Simulation summary

compound	symmetry	functional	result
Al₂BaSe₄	Cccm, no. 66	r²SCAN+rVV10	electron m* (∥ a) 0.44 m0; electron effective mass me* along the c direction 0.51 m0; electron effective mass along b 0.87 m0
ScRhO3	P21/c	r2SCAN	electron effective mass perpendicular to the ab plane 3.0 m0; electron effective mass along b 7.5 m0; electron m* (∥ a) 11 m0
Cs2AuCl	Cmcm	r²SCAN+rVV10	electron effective mass me* along the c direction 0.41 m0; electron m* (∥ a) 0.61 m0; electron effective mass along b 35 m0
Zn₃NaCsO₄	Cm, no. 8	r2SCAN	me* (19° from a*) 0.35 m0; effective mass of electrons in the plane perpendicular to that direction 0.29 m0
BaSn(PO4)2	C2/m	r2SCAN	electron effective mass along b 0.50 m0; effective mass of electrons at an angle of 31° to the crystallographic a axis 0.78 m0; me* at 31° from the ab-plane normal 0.86 m0
UErCa₂O₆	R3, no. 146	r²SCAN+U	electron effective mass in the ab plane 7.0 m0; electron effective mass me* along the c direction 5.8 m0
FeMg₁₄SrO₁₆	Pmmm, no. 47	r²SCAN+U	electron m* (∥ a) 0.36 m0; electron effective mass me* along the c direction 0.36 m0; electron effective mass along b 0.38 m0
Cs5RbCl6	C2/m	r²SCAN+rVV10	electron effective mass along b 0.43 m0; effective mass of electrons in the plane perpendicular to that direction 0.42 m0